[r²SCAN+U+rVV10] TlMo₂O₂Cl₇ in P-1, triclinic: main component Vzz of the EFG tensor at Tl = 5.48 ×10²¹ V/m², asymmetry parameter η of the Tl EFG tensor = 0.73
[r²SCAN] Ta₄Nb₃Zn in P4/mmm, tetragonal: main component Vzz of the EFG tensor at Zn = -1.17 ×10²¹ V/m², asymmetry parameter η of the Zn EFG tensor = 0.00, modulus of the zinc nuclear quadrupole coupling e²Qq/h = 3.47 MHz, highest zero-field quadrupole resonance frequency of the Zn nuclei = 1.04 MHz